DFT results

We ran DFT (r2SCAN) on tetragonal Zr₂IrPdCu₂Al₂ (P4̄m2, #115) and found that its orbital-resolved DOS at EF for Zr 4d (eV⁻¹ per Zr atom) is 0.90, its orbital-resolved DOS at EF for Ir 5d (eV⁻¹ per Ir atom) is 0.50, its orbital-resolved DOS at EF for Pd 4d (eV⁻¹ per Pd atom) is 0.15, its orbital-resolved DOS at EF for Cu 3d (eV⁻¹ per Cu atom) is 0.23 and its orbital-resolved DOS at EF for Al 3p (eV⁻¹ per Al atom) is 0.36. When tetragonal TaMnNi₂ (P4/mmm, #123) is calculated with DFT (r2SCAN), the orbital-resolved DOS at EF for Ta 5d (eV⁻¹ per Ta atom) is 0.36, the orbital-resolved DOS at EF for Mn 3d (eV⁻¹ per Mn atom) is 0.44 and the orbital-resolved DOS at EF for Ni 3d (eV⁻¹ per Ni atom) is 0.33. We ran DFT (r2SCAN) on Ag5Al (P2/m) and found that its orbital-resolved DOS at EF for Ag 4d (eV⁻¹ per Ag atom) is 0.043 and its orbital-resolved DOS at EF for Al 3p (eV⁻¹ per Al atom) is 0.42. When tetragonal PdVO₄ (I4₁md, #109) is calculated with DFT (r2SCAN), the orbital-resolved DOS at EF for Pd 4d (eV⁻¹ per Pd atom) is 0.029, the orbital-resolved DOS at EF for V 3d (eV⁻¹ per V atom) is 0.097 and the orbital-resolved DOS at EF for O 2p (eV⁻¹ per O atom) is 0.009. We ran DFT (r2SCAN) on rhombohedral Ti₂Rh₂In₃ (R3̄m, #166) and found that its orbital-resolved DOS at EF for Ti 3d (eV⁻¹ per Ti atom) is 0.76, its orbital-resolved DOS at EF for Rh 4d (eV⁻¹ per Rh atom) is 0.35, its orbital-resolved DOS at EF for In 5s (eV⁻¹ per In atom) is 0.11 and its orbital-resolved DOS at EF for In 5p (eV⁻¹ per In atom) is 0.22. We ran DFT (r2SCAN) on cubic PdAu₂Bi (F4̄3m, #216) and found that its orbital-resolved DOS at EF for Pd 4d (eV⁻¹ per Pd atom) is 0.19, its orbital-resolved DOS at EF for Au 5d (eV⁻¹ per Au atom) is 0.063, its orbital-resolved DOS at EF for Bi 6s (eV⁻¹ per Bi atom) is 0.019 and its orbital-resolved DOS at EF for Bi 6p (eV⁻¹ per Bi atom) is 0.33. When orthorhombic Ti₆Mn₅Rh (Immm, #71) is calculated with DFT (r2SCAN), the orbital-resolved DOS at EF for Ti 3d (eV⁻¹ per Ti atom) is 0.41, the orbital-resolved DOS at EF for Mn 3d (eV⁻¹ per Mn atom) is 0.78 and the orbital-resolved DOS at EF for Rh 4d (eV⁻¹ per Rh atom) is 0.15. When Hf4N3 (I4/mmm) is calculated with DFT (r2SCAN), the orbital-resolved DOS at EF for Hf 5d (eV⁻¹ per Hf atom) is 0.60 and the orbital-resolved DOS at EF for N 2p (eV⁻¹ per N atom) is 0.12. When tetragonal Ti₂WSn (P4/mmm, #123) is calculated with DFT (r2SCAN), the orbital-resolved DOS at EF for Ti 3d (eV⁻¹ per Ti atom) is 0.87, the orbital-resolved DOS at EF for W 5d (eV⁻¹ per W atom) is 0.34, the orbital-resolved DOS at EF for Sn 5s (eV⁻¹ per Sn atom) is 0.009 and the orbital-resolved DOS at EF for Sn 5p (eV⁻¹ per Sn atom) is 0.12. When orthorhombic Hf₂Co₃Pt₃ (Pmmm, #47) is calculated with DFT (r2SCAN), the orbital-resolved DOS at EF for Hf 5d (eV⁻¹ per Hf atom) is 0.11, the orbital-resolved DOS at EF for Co 3d (eV⁻¹ per Co atom) is 0.53 and the orbital-resolved DOS at EF for Pt 5d (eV⁻¹ per Pt atom) is 0.078. When orthorhombic BaRh₂Sn (Pmmn, #59) is calculated with DFT (r2SCAN), the orbital-resolved DOS at EF for Ba 5d (eV⁻¹ per Ba atom) is 0.25, the orbital-resolved DOS at EF for Rh 4d (eV⁻¹ per Rh atom) is 0.70, the orbital-resolved DOS at EF for Sn 5s (eV⁻¹ per Sn atom) is 0.029 and the orbital-resolved DOS at EF for Sn 5p (eV⁻¹ per Sn atom) is 0.57. We ran DFT (r2SCAN) on Ca2LaZn6 (P6/mmm) and found that its orbital-resolved DOS at EF for Ca 3d (eV⁻¹ per Ca atom) is 0.69, its orbital-resolved DOS at EF for La 5d (eV⁻¹ per La atom) is 1.36, its orbital-resolved DOS at EF for La 4f (eV⁻¹ per La atom) is 0.17 and its orbital-resolved DOS at EF for Zn 3d (eV⁻¹ per Zn atom) is 0.007.